Computed values

PdBa2As2 (C2/m, no. 12) by r2SCAN+rVV10 → calculated band gap 0.0 eV